[HSE06] Al₄NiO₈Zn (space group R3m): calculated band-gap energy = 4.3 eV
[HSE06] Cd2GaAl (space group C2/m) (remark: without LO-TO splitting): highest Γ-point phonon frequency = 190 cm-1
[r2SCAN+U] CrF₅In (space group Immm): ρ = 4.09 g/cm³
[r2SCAN] Co₂TiZr (space group Cmcm): interband part of Im ε(ω) at a photon energy of 3 eV = 21, interband part of Im ε(ω) at a photon energy of 5 eV = 10
[r2SCAN] In3GaP4 (space group Pm): minimum optical phonon frequency ω_min at the Γ point (imaginary modes negative) = 55.03 cm-1
[r2SCAN+U] double perovskite Ca₂CrMoO₆: formation energy from the elements = -2.7 eV per atom
[r2SCAN] a-Zn₀.₈Y₀.₂O₁.₁/GaN insulator-semiconductor interface (remark: a learned potential made the glass): insulator mass density ρ = 5.317 g/cm³, insulator ε∞ = 4.023
[PET-OMat-S (machine-learned potential)] InPt₅ (space group P6̄2m): minimum optical phonon frequency ω_min at the Γ point (imaginary modes negative) = 44.31 cm-1
[r2SCAN] CdHg₃S₄ (space group R3m), +1.2% [112̄0] uniaxial strain: ΔE vs. the undeformed cell = 0.498 meV atom⁻¹, uniaxial stress (tension positive) = 0.531 GPa
[r2SCAN+rVV10 with HSE06 band edges] AlSbTeZn (space group R3m), Sb on the Te site (Sb_Te): acceptor level (0/-) above Ev = 0.05 eV, acceptor level (0/-) below Ec = 2.00 eV
[r2SCAN+rVV10] AgBaFTe (space group P4/nmm), Li-on-Ag substitution (Li_Ag), 1-in-8 replacement: substitution energy = -1.6 eV
[r2SCAN] amorphous ZrSiO4, C on Si's site, mean over sites (remark: the same calculation in HSE06 failed its lab check; a learned potential made the glass): donor level (+/0) above Ev = 0.21 eV, acceptor level (0/-) above Ev = 4.16 eV, double acceptor level (-/2-) above Ev = 2.96 eV, transition level (0/2-) above Ev = 3.56 eV
[PBEsol] Ga3AlP2Bi2 (space group R3m) (remark: without LO-TO splitting): highest Γ-point phonon frequency = 415 cm-1
[r2SCAN] Ag₃Al₄ (space group R3̄m): interband part of Im ε(ω) at a photon energy of 3 eV = 10, interband part of Im ε(ω) at a photon energy of 5 eV = 2.7
[r2SCAN+rVV10 with HSE06 band edges] MgPd (110) on a P₂O₅ (100) substrate (remark: this method failed a lab check: a barrier's change between two metals on one substrate): Schottky barrier Φn = 0.53 eV, Schottky barrier Φp = 7.07 eV
[PBEsol] Cd₄HgSe₃Te₂ (space group Cm) (remark: doubtful: it relaxed to a cell whose proportions differ from the given one's by over 8%): formation energy from the elements = -0.4 eV per atom
[TM] Cd₅Sc₄Ti (space group P4/mmm): net magnetic moment μ = 0.1 Bohr magnetons per atom
[r2SCAN+rVV10] amorphous Ge32S38Te30 (remark: a learned potential made the glass): average BEC of Ge = 2.40 e, average BEC of S = -1.74 e, average BEC of Te = -0.41 e
[r2SCAN+rVV10] ZnIn₂Te₄ (100) on a CuInTe₂ (001) substrate: W_sep = 1.26 J m-2, shortest nearest-neighbour distance across the interface = 2.56 angstrom, dipole potential step across the interface = -0.277 eV
[r2SCAN] O₁₆Sr₂Ti₇ (space group R3̄): electron DOS mass mde = 18 mₑ, 300 K effective density of conduction-band states NC = 1.9e+21 cm^-3, energy difference between the first and second conduction bands = 0.00 eV, effective mass of holes = 3.3 mₑ, mdh* = 5.0 mₑ, effective density of states at the valence band edge at 300 K = 2.8e+20 cm^-3
[r2SCAN + spin-orbit coupling] GeI₂La₂ (space group R3̄m), electrons as charge carriers (remark: The undoped crystal's own electrons and holes change the coefficient by 10 μV/K or more up to 10¹⁹ per cm³ at 600 K and up to 10²⁰ at 900 K, and the second set's often at heavier doping and lower temperature too. Those values hang on the gap, and on giving electrons and holes the same relaxation time. r2SCAN usually makes a gap too narrow. HSE06 gives these bands a gap of 0.60 eV): maximum power factor divided by relaxation time at 300 K = 21 ×10¹⁰ W/(m K² s), maximum power factor divided by relaxation time at 600 K = 39 ×10¹⁰ W/(m K² s), maximum power factor divided by relaxation time at 900 K = 55 ×10¹⁰ W/(m K² s)
[r2SCAN+rVV10] (2 0 1̄) Al₂Ce₃I₂ surface (space group C2/m), I-terminated, with Ce beneath: surface energy per unit area = 0.6 J m-2
[r2SCAN] CaLaPd2Cu2 (space group P-3m1): ρλ product along the least favorable axis = 30.1 ×10⁻¹⁶ Ω m²
[r2SCAN] (112̄0) Ge₃O₁₂Te₂ surface (space group P6̄) (remark: may be polar): surface energy per unit area = 0.8 J m-2